Simulation summary

Compound  Functional  Remark  Electronic dielectric constant  Static permittivity εs
amorphous Si63B21Mg16 oxynitride with 22% N  r2SCAN+rVV10  a learned potential made the glass  2.63  5.61
melt-quenched amorphous ZTO (Zn:Sn = 52:48)  r2SCAN+rVV10  a learned potential made the glass  4.28  14.9
amorphous Al50Bi50 oxide  r2SCAN+rVV10  a learned potential made the glass  4.05  18.0
melt-quenched amorphous SiBON (34.8 at.% Si, 7.6 at.% B, 10.4 at.% O and 47.2 at.% N)  r2SCAN+rVV10  a learned potential made the glass  3.76  7.64
melt-quenched amorphous zinc silicon tungsten oxide (Si/(Zn+Si+W) = 0.2, W/(Zn+Si+W) = 0.2)  r2SCAN+rVV10  a learned potential made the glass  3.49  11.0
melt-quenched amorphous AlHfON (21.3 at.% Al, 16.1 at.% Hf, 59.5 at.% O and 3.1 at.% N)  r2SCAN+rVV10  a learned potential made the glass  3.70  13.5
melt-quenched amorphous titanium bismuth oxide (Bi/(Ti+Bi) = 0.33)  r2SCAN+rVV10  a learned potential made the glass  5.59  34.8
amorphous Ta54Si18Hf17Al11 oxide  r2SCAN+rVV10  a learned potential made the glass  3.68  13.5